{"formula": "K6H4S", "sg": "Cmcm", "xc": "r2SCAN+rVV10", "hole effective mass along a [m₀]": 0.73}
{"formula": "MgFeRhPt", "sg": "F-43m", "xc": "DFT-r2SCAN", "average QTAIM charge of Mg [e]": 1.61, "average QTAIM charge of Fe [e]": 0.75, "average QTAIM charge of Rh [e]": -0.87, "average QTAIM charge of Pt [e]": -1.50}
{"formula": "Ti4RhC2Se", "sg": "P-6m2", "xc": "DFT-r2SCAN", "N_3d(EF) of Ti in states/(eV·Ti atom)": 0.40, "N_4d(EF) of Rh in states/(eV·Rh atom)": 0.40, "N_2p(EF) of C in states/(eV·C atom)": 0.036, "N_4p(EF) of Se in states/(eV·Se atom)": 0.029}
{"formula": "Li2SiP2", "sg": "Fdd2", "xc": "DFT-r2SCAN", "theoretical density [g cm⁻³]": 1.99, "decomposition energy (negative if stable) [meV per atom]": 21, "E_coh per atom [eV per atom]": 3.52}
{"formula": "Ta2V4O9", "sg": "P-3c1", "xc": "DFT-HSE06", "ΔHf [eV per atom]": -2.75}
{"formula": "SrLa3Ti4O12", "sg": "P1", "xc": "r2SCAN+U", "shear modulus G [GPa]": 78.9, "elastic modulus [GPa]": 205, "ν": 0.30, "theoretical density [g cm⁻³]": 5.92, "inverse volume compressibility [GPa]": 166, "universal anisotropy index A^U": 0.16}
{"formula": "Zr4GeAs", "sg": "P4/mcc", "xc": "DFT-r2SCAN", "volume-normalized absorption cross section of a small nanosphere in water (400–700 nm) [μm²/μm³]": 14, "volume-normalized absorption cross section of a small nanosphere in water (700–1350 nm) [μm²/μm³]": 4.5}
{"formula": "Ni5CoSe12", "sg": "C2/m", "xc": "r2SCAN+rVV10", "nearest-neighbour Co–Se distance [angstrom]": 2.36, "nearest-neighbour Ni–Se distance [angstrom]": 2.37}
{"formula": "ordered AlP0.75As0.25", "sg": "R-3m", "xc": "DFT-HSE06", "cell volume per atom [Å³ per atom]": 16.5}
{"formula": "HfS2", "sg": "R-3m", "xc": "r2SCAN+rVV10", "average QTAIM charge of Hf [e]": 2.25, "average QTAIM charge of S [e]": -1.12}
{"formula": "SrTiO3", "sg": "P4mm", "case": "Sr interstitial (Sr_i), at the allowed chemical potentials that minimize its formation energy", "xc": "r2SCAN with HSE06 band edges", "remark": "further charges may be stable; By its imaginary polar vibration the perfect crystal would distort at 0 K, and these numbers are for the undistorted form", "energy of defect formation with the Fermi level at the gap centre [eV]": 3.41}
{"formula": "Ba2NBr", "sg": "R3m", "xc": "r2SCAN+rVV10", "E_hull [meV per atom]": 6, "E_coh per atom [eV per atom]": 4.18, "theoretical density [g cm⁻³]": 5.38}